{"compound": "SmK3Si2O7", "space_group": "P6_3/mcm, No. 193", "method": "DFT (r2SCAN)", "mean atomic volume [Å³/atom]": 16.1}
{"compound": "LaCoP", "space_group": "P63/mmc", "method": "DFT (r2SCAN)", "width of the energy range where the principal components of Re ε differ in sign [eV]": 0.00, "mean interband ε″ (800–2500 nm)": 32}
{"compound": "IrNi6Co2", "space_group": "C2/m, No. 12", "method": "DFT (r2SCAN)", "d(log moment)/d(log volume)": 0.62, "bulk modulus [GPa]": 228}
{"compound": "TiFeRuGa", "space_group": "I-4m2", "method": "DFT (r2SCAN)", "second-order elastic constant C11 [GPa]": 327, "second-order elastic constant C12 [GPa]": 94.6, "second-order elastic constant C13 [GPa]": 129, "second-order elastic constant C33 [GPa]": 246, "second-order elastic constant C44 [GPa]": 101, "second-order elastic constant C66 [GPa]": 92.7}
{"compound": "Ni2Fe5", "space_group": "I4/mmm, No. 139", "method": "DFT (r2SCAN)", "nearest-neighbour Fe–Ni distance [Å]": 2.41, "minimum Fe–Fe interatomic distance [Å]": 2.47}
{"compound": "GdCuO3", "space_group": "Pnma", "system": "at 300 K", "method": "DFT (r2SCAN)", "median group velocity vg of the heat carriers in the most thermally resistive direction [km s⁻¹]": 1.9, "median phonon lifetime (heat-carrying modes, minimum-κ direction) [ps]": 21}
{"compound": "anatase (titania)", "system": "Al–Mg complex (Al_{Ti}–Mg_{Ti})", "method": "DFT (r2SCAN)", "metastable ε(−1/−2) − Ev [eV]": 0.67, "metastable ε(−2/−3) − Ev [eV]": 0.44}
{"compound": "lanthanum diarsenide", "space_group": "Cc, No. 9", "system": "S substitutional on As (S_{As}), site 4a at 0.2 0.38 0.1", "method": "r2SCAN with HSE06 band edges", "remark": "further charges may be stable", "ε(+1/0) − Ev [eV]": 1.04, "Ec − ε(+1/0) [eV]": 0.01}
{"compound": "ZnHg2Se3", "space_group": "Imm2, No. 44", "method": "hybrid DFT (HSE06)", "computed direct gap Eg^dir [eV]": 0.47, "computed band-gap energy (incl. SOC) [eV]": 0.37}
{"compound": "monolayer ZrS3 on Cr(110)", "method": "r2SCAN+rVV10", "remark": "the sheet didn't stay whole", "unrelaxed interfacial cleavage energy [J/m^2]": 5.26, "interfacial spacing [Å]": 1.76, "contact work function [eV]": 5.05, "ΔE_vac on adding the sheet [eV]": -0.402}
{"compound": "NbZrHf2N4", "space_group": "P-6m2, No. 187", "method": "TM", "DOS near EF (about ±0.2 eV) [states/eV per atom]": 0.359}
{"compound": "Sc2Ba2As2O", "space_group": "I4/mmm, No. 139", "method": "DFT (r2SCAN)", "barium electric field gradient (Vzz) [×10²¹ V/m²]": -2.53, "Ba-site field-gradient asymmetry parameter": 0.00, "unsigned quadrupole coupling constant (QCC) of Ba [MHz]": 14.4, "highest nuclear quadrupole resonance frequency of barium [MHz]": 7.21, "scandium electric field gradient (Vzz) [×10²¹ V/m²]": -4.46, "Sc-site field-gradient asymmetry parameter": 0.65}
{"compound": "UAuI6", "space_group": "C2/m, No. 12", "method": "r2SCAN+rVV10", "magnitude of ms(Au) with SOC [μ_B]": 0.15, "magnitude of ms(U) with SOC [μ_B]": 1.61, "total spin magnetic moment with spin-orbit coupling [μB per formula unit]": 0.96}
{"compound": "V2TiHfN4", "space_group": "R3m, No. 160", "system": "(11-20)-oriented surface, 4.5 Å film", "method": "r2SCAN+SOC", "remark": "doubtful: it includes the strain energy of another functional's geometry", "specific surface energy [J/m^2]": 2.59}
{"compound": "Na2UO5B", "space_group": "Cmcm, No. 63", "system": "(100)-oriented surface, outermost layer NaO, subsurface UO3B, from the bulk band edges", "method": "r2SCAN+U", "valence band maximum below the vacuum level [eV]": 4.43}
{"compound": "Cr2PdAg2S6", "space_group": "C2/m, No. 12", "method": "DFT (r2SCAN)", "E_above_hull [meV atom⁻¹]": 52, "cohesion energy [eV atom⁻¹]": 3.72, "mass density [g/cm^3]": 4.57}
{"compound": "B2 OsTi", "system": "hole carriers", "method": "r2SCAN with spin–orbit coupling", "remark": "The undoped crystal's own electrons and holes change the coefficient by 10 μV/K or more up to 10²¹ per cm³ at 300 K, up to 10²¹ at 600 K and up to 10²¹ at 900 K, and the second set's often at heavier doping and lower temperature too. Those values hang on the overlap, and on giving electrons and holes the same relaxation time. HSE06 gives these bands no gap", "peak thermoelectric power factor per relaxation time at 300 K [×10¹⁰ W/(m K² s)]": 0.52, "peak thermoelectric power factor per relaxation time at 600 K [×10¹⁰ W/(m K² s)]": 2.2, "peak thermoelectric power factor per relaxation time at 900 K [×10¹⁰ W/(m K² s)]": 4.7}
{"compound": "CoBiSbO6", "space_group": "P4_2nm, No. 102", "system": "at 300 K", "method": "r2SCAN+U", "median MFP of heat-carrying phonons [nm]": 73, "median group speed of heat-conducting phonon modes [km s⁻¹]": 3.1, "thermal-conductivity-weighted median phonon lifetime [ps]": 20}
{"compound": "Al3Ga4P4As3", "space_group": "R3m, No. 160", "method": "DFT (r2SCAN)", "length of lattice vector a [Å]": 3.924, "unit-cell edge length c [Å]": 67.31, "mass density [g/cm^3]": 3.932, "average distance from each atom to its closest neighbor [Å]": 2.388}
{"compound": "TaCs2I4Cl2", "space_group": "C2/m, No. 12", "method": "r2SCAN+rVV10", "effective mass of electrons [m_e]": 4.60}
{"compound": "amorphous W51Y20Al17Ta12", "method": "DFT (r2SCAN)", "remark": "a learned potential made the glass; some cells are partly ordered; this method failed its lab check", "total thermal conductivity at 100 K [W/mK]": 1.66, "total thermal conductivity at 150 K [W/mK]": 2.34, "total thermal conductivity at 200 K [W/mK]": 3.01, "total thermal conductivity at 250 K [W/mK]": 3.67, "total thermal conductivity at 400 K [W/mK]": 5.70, "total thermal conductivity at 500 K [W/mK]": 7.08}
{"compound": "In8PtBi8Sr7Ba8O48", "space_group": "P1, No. 1", "method": "B3LYP", "computed VBM–CBM gap [eV]": 1.10}
{"compound": "Sr3BO3P", "space_group": "P6_3/mmc, No. 194", "system": "Li substitutional on Sr (Li_{Sr}), site 4f at 1/3 2/3 0.6", "method": "r2SCAN with HSE06 band edges", "remark": "further charges may be stable", "zero-phonon line energy E_ZPL for capture of an electron by the defect with charge 0 [eV]": 2.13, "relaxation energy E_rel (electron capture, initial charge 0) [eV]": 0.50, "average phonon energy ⟨ħω⟩ for electron trapping at a defect of charge 0 [meV]": 40, "lower-bound estimate of the Huang–Rhys parameter S for electron trapping in charge state 0": 12.6, "classical CC-diagram barrier to nonradiative electron trapping by a defect of charge 0 [eV]": 1.33, "PL band maximum ħω_max for radiative capture of a CBM electron in charge state 0 [eV]": 1.63}
{"compound": "SnZrTe", "space_group": "P4/nmm, No. 129", "method": "DFT (r2SCAN)", "mass density [g/cm^3]": 7.61, "energy above the lowest-energy combination of other phases [meV atom⁻¹]": -31, "cohesion energy [eV atom⁻¹]": 4.52, "electronic density of states at the Fermi level N(EF) [per eV per atom]": 0.22, "expt.": "density 7.826 g/cm³ (tetragonal, calculated from X-ray cell)"}
{"compound": "GaAuMn", "space_group": "P6_3/mmc, No. 194", "method": "DFT (r2SCAN)", "lowest zone-centre optic mode frequency (negative when imaginary) [1/cm]": -26.75}
{"compound": "Fe2Cu2Te3S", "space_group": "C2, No. 5", "method": "DFT (PBEsol)", "remark": "not the ground state; doubtful: the cells may differ in a second way, such as a distortion that only some of them made, so their differences needn't come from the stated change", "lowest zone-centre optic mode frequency (negative when imaginary) [1/cm]": 46.11}
{"compound": "N3SO2F", "space_group": "Cc", "system": "at 1.5 GPa", "method": "r2SCAN+D3(BJ)", "remark": "doubtful: two programs disagree under rVV10", "ΔV/V0 [%]": -8.925}
{"compound": "monoclinic Al2O3(100) deposited on CuInTe2(001)", "method": "r2SCAN+rVV10", "ideal work of separation (W_sep) [J/m^2]": 0.17, "shortest distance across the interface [Å]": 3.20, "dipole-induced potential shift at the interface [eV]": -0.01}
{"compound": "Sn4PtIr3Ba2", "space_group": "P-4m2, No. 115", "system": "Sn-119 Moessbauer spectrometry", "method": "DFT (r2SCAN)", "⟨δ⟩ relative to CaSnO3 or SnO2 [mm/s]": 1.71}
{"compound": "GaRhS3", "space_group": "Pnma", "system": "electrons", "method": "r2SCAN with spin–orbit coupling", "Seebeck coefficient at 300 K and a carrier concentration of 1e+18 cm⁻³ [uV/K]": -665, "Seebeck coefficient at 300 K and a carrier concentration of 1e+19 cm⁻³ [uV/K]": -467, "Seebeck coefficient at 300 K and a carrier concentration of 1e+20 cm⁻³ [uV/K]": -274, "Seebeck coefficient at 300 K and a carrier concentration of 1e+21 cm⁻³ [uV/K]": -115}
{"compound": "rhombohedral bismuth", "system": "+0.75% uniaxial strain along [11-20]", "method": "DFT (r2SCAN)", "mean strain normal to the load axis [%]": -0.310}
{"compound": "Ge(110) with a TaAl3 overlayer", "method": "r2SCAN with HSE06 band edges", "remark": "this method failed its lab check", "n-type Schottky barrier [eV]": 0.47, "p-type Schottky barrier [eV]": 0.18}